- Nb2Ni3 in I4/mmm: r2SCAN meta-GGA volume of the conventional unit cell 135.3 Å³, number of atoms in the cell 10
- hexagonal CaAgAs in No. 189: MACE-MPA-0+D3(BJ) (machine-learned potential) volume of the conventional unit cell 187.2 Å³, number of atoms in the cell 9
- cubic Fe₃AlSi in No. 221: DFT (PBE) volume of the conventional unit cell 73.91 Å³, number of atoms in the cell 5, volume per atom 14.78 Å³
- monoclinic In₃SbTe₂ in No. 15: DFT (PBEsol) volume of the conventional unit cell (24 atoms) 683.5 Å³
- HgZn3S3Se in P3m1: DFT (PBEsol) volume of the conventional unit cell 171.6 Å³, number of formula units Z 1
- orthorhombic Ti₂Ge₃Si in No. 20: r2SCAN meta-GGA volume of the conventional unit cell 368.4 Å³, number of formula units Z 4, volume per atom 15.35 Å³
- monoclinic Sc₂GeHfO₇ in No. 8: MACE-MPA-0 (machine-learned potential) volume of the conventional unit cell (Z = 2) 305.7 Å³
- tetragonal CeGdCu₂O₂Te₂ in No. 99: r2SCAN meta-GGA volume of the conventional unit cell (Z = 1) 155.9 Å³
- trigonal Sn₃Si₅C₈ in No. 156: rev-vdW-DF2 volume of the conventional unit cell (16 atoms) 212.2 Å³
- orthorhombic Mg₂ZnSnF₈ in No. 65: r2SCAN meta-GGA volume of the conventional unit cell 309.6 Å³, number of formula units Z 2, volume per atom 12.90 Å³
- monoclinic Ge₃Si in No. 12: DFT (PBE) volume of the conventional unit cell 368.9 Å³, number of formula units Z 4, volume per atom 23.06 Å³
- tetragonal SrMg₆Al₂ in No. 123: DFT (PBEsol) volume of the conventional unit cell 216.1 Å³, number of formula units Z 1
- tetragonal LaPd₂GeSb in No. 129: r2SCAN meta-GGA volume of the conventional unit cell (Z = 2) 211.0 Å³
- triclinic Pd₂Ta₄O₁₃ in No. 2: r2SCAN meta-GGA volume of the conventional unit cell (19 atoms) 278.5 Å³
- rock-salt LiCl in Fm-3m: r2SCAN meta-GGA volume of the conventional unit cell 130.6 Å³, number of formula units Z 4
- monoclinic Pb₃V₂O₈ in No. 15: r2SCAN meta-GGA volume of the conventional unit cell (Z = 4) 801.3 Å³
- ZrCr2SiC4 in P3m1: AM05 volume of the conventional unit cell 90.95 Å³, number of atoms in the cell 8
- tetragonal TiZrTa₂Ge₂ in No. 107: r2SCAN+SOC volume of the conventional unit cell 214.5 Å³, number of formula units Z 2
- cubic KNaMnH₆ in No. 216: MACE-MPA-0 (machine-learned potential) volume of the conventional unit cell 487.0 Å³, number of atoms in the cell 36
- rhombohedral CsRbCl₂ in No. 166: r2SCAN meta-GGA volume of the conventional unit cell (hexagonal axes) 473.4 Å³, number of formula units Z 3, volume per atom 39.45 Å³
- hexagonal AlS in No. 194: PET-OMAD-S+D3(BJ) (machine-learned potential) volume of the conventional unit cell 162.2 Å³, number of atoms in the cell 8
- hexagonal MoAl₃ in No. 194: vdW-DF3-opt2 volume of the conventional unit cell 121.5 Å³, number of atoms in the cell 8
- rhombohedral B₂SeS in No. 166: r2SCAN+D4 volume of the conventional unit cell (hexagonal axes) 361.0 Å³, number of formula units Z 6
- monoclinic HfTi₃O₈ in No. 3: r2SCAN meta-GGA volume of the conventional unit cell 128.6 Å³, number of formula units Z 1